First-principles data

DFT (r2SCAN) run on C4Hf8N3O (R-3m, No. 166) finished: formation energy = -1.6 eV/atom
DFT (r2SCAN) run on Ag2Ba6Rh (P21/c, No. 14) finished: field gradient Vzz (Rh) = 0.95 ×10²¹ V/m², field gradient's asymmetry (Rh) = 0.62, field gradient Vzz (Ag) = 3.54 ×10²¹ V/m², field gradient's asymmetry (Ag) = 0.79
r2SCAN+rVV10 run on BaS2Y (R-3m, No. 166) finished: shear modulus = 42.7 GPa, Young's modulus = 107 GPa, Poisson ratio = 0.25, density = 4.71 g/cm³, hydrostatic bulk modulus = 70.3 GPa, universal anisotropy index = 1.3
hybrid DFT (HSE06) run on Pb3Se5TeZn3 (P3m1, No. 156) finished: computed band gap = 1.2 eV
DFT (r2SCAN) run on FeSn2Y (P-1, No. 2) (remark: metallic, and in good metals electrons carry most of the heat) finished: bulk over shear modulus = 2.99, longitudinal sound speed = 3.69 km/s, transverse sound speed = 1.77 km/s, mean sound speed = 2.00 km/s, Debye temperature = 208 K, minimum lattice thermal conductivity = 0.49 W/(m K)
DFT (r2SCAN) run on Ba3FeMn2O9 (P3m1, No. 156), +0.75% (0001) biaxial strain finished: density of states within about 0.4 eV of the Fermi level = 0.470 states/eV per atom, spin polarisation near the Fermi level = 30.07 %, largest spin moment on one atom = 3.588 μB, energy relative to the unstrained cell = 1.138 meV/atom, mean in-plane stress, positive in tension = 2.365 GPa
DFT (r2SCAN) run on B8GdTh (Cmmm, No. 65) finished: net magnetic moment = 0.0 μB/atom
r2SCAN+U run on Na2Fe3(PO4)3 (C2/c) finished: nearest neighbours (P–O) = 1.53 Å, nearest neighbours (Fe–O) = 1.95 Å, nearest neighbours (Na–O) = 2.32 Å
DFT (PBEsol) run on Al2AsSb (P3m1, No. 156) finished: lowest optical phonon at the zone centre (negative if imaginary) = 52.65 cm⁻¹
DFT (r2SCAN) run on AgMgSe2 (P4/mmm, No. 123) finished: formation energy = -0.8 eV/atom
HSE06 + spin-orbit coupling run on AlAs/In0.5625Al0.4375As0.75P0.25 on In0.1875Ga0.8125As(001) finished: electron barrier from the first layer into the second = -0.039 eV, hole barrier from the first layer into the second = -0.275 eV, computed first layer's gap = 1.891 eV, computed second layer's gap = 1.577 eV
DFT (r2SCAN) run on MoPt12Al3 (P4/mmm) finished: states at the Fermi level per eV per atom of its element (Mo 4d) = 1.01, states at the Fermi level per eV per atom of its element (Pt 5d) = 0.56, states at the Fermi level per eV per atom of its element (Al 3p) = 0.072
DFT (r2SCAN) run on CeNORb (R3m, No. 160) finished: distance to the next valence band = 0.12 eV
r2SCAN+rVV10 run on film of NbIr(110) on SrTiN2(001) (remark: this method failed a lab check: work of separation) finished: work of separation = 2.81 J/m²
DFT (r2SCAN) run on Pd2PtSb (F-43m, No. 216) finished: plasma frequency = 7.12 eV, rms Fermi velocity = 7.98 ×10⁵ m/s, resistivity times mean free path = 7.96 ×10⁻¹⁶ Ω m²
hybrid DFT (HSE06) run on Bi4Mg2O15PbTi3 (R3c, No. 161) finished: formation energy = -2.1 eV/atom
DFT (r2SCAN) run on MgIn2PbCl6 (R3) finished: lowest optical phonon at the zone centre (negative if imaginary) = 16.88 cm⁻¹, mean electronic relative permittivity = 3.819, long-wavelength refractive index (mean over directions) = 1.954, birefringence (extraordinary less ordinary index) = -0.043
DFT (r2SCAN) run on CaO2 (I4/mmm, No. 139) finished: bulk modulus = 73 GPa
r2SCAN and r2SCAN+rVV10 run on BaBiNa (P-62m, No. 189) (remark: signs depend on the cell's orientation) finished: ions' part of the Pockels coefficient (r11) = -1.28 pm/V
PET-OMat-S (machine-learned potential) run on CrMo2N2Ta (P4mm, No. 99), Nb_{Ta} defect, 1/4 substitution finished: substitution energy = 0.2 eV
r2SCAN+rVV10 run on Ba3CuPaS6 (Cc, No. 9) finished: formation energy = -2.0 eV/atom
hybrid DFT (HSE06) run on CaCoN(100) surface (P42/mmc, No. 131), outermost layer Ca2N, subsurface Co2N, from the bulk band edges finished: surface electron affinity = 2.8 eV
r2SCAN+rVV10 run on NiSe6SnY2 (P21/m, No. 11) finished: largest atomic moment = 1.37 μB, magnetisation = 0.00 T, lead of parallel spins over the best other order = -42 meV per magnetic atom
DFT (r2SCAN) run on B2CaO4(I) finished: formation energy = -2.9 eV/atom; vs experimental value: formation enthalpy = -2031 kJ/mol (298 K)